Calculated properties

## KY3F10 (Fm-3m), interstitial K
r2SCAN with HSE06 band edges results
number of unpaired electrons in the +1 charge state: 0.00
number of unpaired electrons in the 0 charge state: 1

## alpha-MoO$_3$, C on the O site (C$_\text{O}$), Wyckoff 4c, x = 0.09, y = 0.25, z = 0.52
r2SCAN+rVV10 with HSE06 band edges results
number of unpaired electrons in the +3 charge state: 1
number of unpaired electrons in the +2 charge state: 0.00
number of unpaired electrons in the +1 charge state: 1

## Ba3SrZn2W2O12 (R3m), W vacancy, site 3a at 0 0 0.87
r2SCAN with HSE06 band edges results
number of unpaired electrons in the +4 charge state: 0.00
number of unpaired electrons in the +3 charge state: 1
number of unpaired electrons in the +2 charge state: 2
number of unpaired electrons in the -1 charge state: 1
number of unpaired electrons in the -2 charge state: 0.00

## tetragonal copper magnesium oxide Cu$_2$MgO$_4$ (#88), missing Mg atom (v$_\text{Mg}$)
r2SCAN with HSE06 band edges results
number of unpaired electrons in the +2 charge state: 0.00
number of unpaired electrons in the -1 charge state: 1
number of unpaired electrons in the -2 charge state: 0.00

## La2OSeF2 (R-3m), F on Se's site
r2SCAN with HSE06 band edges results
remark: further charges may be stable
number of unpaired electrons in the +1 charge state: 0.00
number of unpaired electrons in the 0 charge state: 1

## rhombohedral potassium beryllium phosphide K$_4$BeP$_2$ (#166), interstitial P (P$_\text{i}$)
r2SCAN+rVV10 with HSE06 band edges results
remark: further charges may be stable
number of unpaired electrons in the 0 charge state: 1

## pseudowollastonite-type BaGeO$_3$, N on the O site (N$_\text{O}$), 8f site at (0.11, 0.31, 0.75)
r2SCAN with HSE06 band edges results
remark: further charges may be stable
number of unpaired electrons in the +2 charge state: 1
number of unpaired electrons in the 0 charge state: 1
number of unpaired electrons in the -1 charge state: 0.00

## gamma-GaSe (R3m), Se vacancy, site 3a at 0 0 0.48
r2SCAN+rVV10 with HSE06 band edges results
remark: further charges may be stable
number of unpaired electrons in the 0 charge state: 0.00
number of unpaired electrons in the -1 charge state: 1
number of unpaired electrons in the -2 charge state: 0.00

## double perovskite Ba$_2$CaTeO$_6$, antisite Ca on the Te sublattice (Ca$_\text{Te}$)
r2SCAN with HSE06 band edges results
number of unpaired electrons in the -1 charge state: 1
number of unpaired electrons in the -2 charge state: 0.00
number of unpaired electrons in the -3 charge state: 1
number of unpaired electrons in the -4 charge state: 0.00

## monoclinic copper zirconium telluride Cu$_2$ZrTe$_3$ (#12), antisite Cu on the Zr sublattice (Cu$_\text{Zr}$)
r2SCAN+rVV10 with HSE06 band edges results
remark: further charges may be stable
number of unpaired electrons in the -2 charge state: 1

## α-BeI$_2$ (#72), Ga on the Be site (Ga$_\text{Be}$)
r2SCAN+rVV10 with HSE06 band edges results
number of unpaired electrons in the +1 charge state: 0.00
number of unpaired electrons in the 0 charge state: 1
number of unpaired electrons in the -1 charge state: 0.00

## monoclinic barium bismuth oxide Ba$_5$Bi$_2$O$_{10}$ (#9), N on the O site (N$_\text{O}$), site 4a: 0.32 0.07 0.13
r2SCAN with HSE06 band edges results
number of unpaired electrons in the +1 charge state: 0.00
number of unpaired electrons in the 0 charge state: 1
number of unpaired electrons in the -1 charge state: 0.00

## stannite CuZn$_2$InS$_4$, missing In atom (v$_\text{In}$)
r2SCAN with HSE06 band edges results
number of unpaired electrons in the +2 charge state: 1
number of unpaired electrons in the +1 charge state: 0.00
number of unpaired electrons in the 0 charge state: 1
number of unpaired electrons in the -1 charge state: 2
number of unpaired electrons in the -2 charge state: 1
number of unpaired electrons in the -3 charge state: 0.00

## tetragonal hafnium oxide HfO$_2$ (#137), Eu on the Hf site (Eu$_\text{Hf}$)
r2SCAN with HSE06 band edges results
remark: further charges may be stable
number of unpaired electrons in the +3 charge state: 2
number of unpaired electrons in the 0 charge state: 5
number of unpaired electrons in the -1 charge state: 6
number of unpaired electrons in the -2 charge state: 7
number of unpaired electrons in the -3 charge state: 8

## tetragonal LaOF, Cl on the O site (Cl$_\text{O}$)
r2SCAN with HSE06 band edges results
number of unpaired electrons in the +1 charge state: 0.00
number of unpaired electrons in the 0 charge state: 1
number of unpaired electrons in the -1 charge state: 0.00

## Pb2(BO3)Br (P321), Br vacancy
r2SCAN with HSE06 band edges results
number of unpaired electrons in the +1 charge state: 0.00
number of unpaired electrons in the 0 charge state: 1
number of unpaired electrons in the -1 charge state: 0.00

## monoclinic palladium selenide PdSe$_2$ (#14), I on the Se site (I$_\text{Se}$)
r2SCAN+rVV10 with HSE06 band edges results
number of unpaired electrons in the +1 charge state: 0.00
number of unpaired electrons in the 0 charge state: 1
number of unpaired electrons in the -1 charge state: 0.00

## ZB InP, W on the In site (W$_\text{In}$)
r2SCAN+rVV10 with HSE06 band edges results
number of unpaired electrons in the +2 charge state: 1
number of unpaired electrons in the +1 charge state: 2

## V2O5 (C2/m), Mo on V's site
r2SCAN+rVV10 with HSE06 band edges results
remark: further charges may be stable
number of unpaired electrons in the +1 charge state: 0.00
number of unpaired electrons in the 0 charge state: 1

## tetragonal silver bismuth fluoride AgBi$_4$F$_{13}$ (#82), Zr on the Bi site (Zr$_\text{Bi}$)
r2SCAN with HSE06 band edges results
number of unpaired electrons in the +1 charge state: 0.00
number of unpaired electrons in the 0 charge state: 1
number of unpaired electrons in the -1 charge state: 0.00

## tetragonal Sr$_2$ZnMoO$_6$, missing O atom (v$_\text{O}$), Wyckoff position 8h (0.22, 0.3, 0)
r2SCAN with HSE06 band edges results
remark: further charges may be stable
number of unpaired electrons in the +2 charge state: 0.00
number of unpaired electrons in the +1 charge state: 1

## orthorhombic BeSiN$_2$, antisite Si on the N sublattice (Si$_\text{N}$), site 4a: 0.08 0.62 0.37
r2SCAN with HSE06 band edges results
remark: further charges may be stable
number of unpaired electrons in the +3 charge state: 0.00
number of unpaired electrons in the +2 charge state: 1
number of unpaired electrons in the +1 charge state: 0.00
number of unpaired electrons in the 0 charge state: 1
number of unpaired electrons in the -1 charge state: 0.00

## columbite-type MgV$_2$O$_6$ (#60), Ni on the Mg site (Ni$_\text{Mg}$)
r2SCAN with HSE06 band edges results
remark: further charges may be stable
number of unpaired electrons in the +2 charge state: 0.00
number of unpaired electrons in the +1 charge state: 1
number of unpaired electrons in the 0 charge state: 2
number of unpaired electrons in the -1 charge state: 1

## tetragonal barium strontium gold oxide BaSr$_4$Au$_2$O$_8$ (#139), interstitial O (O$_\text{i}$)
r2SCAN with HSE06 band edges results
number of unpaired electrons in the 0 charge state: 0.00
number of unpaired electrons in the -1 charge state: 1
number of unpaired electrons in the -2 charge state: 0.00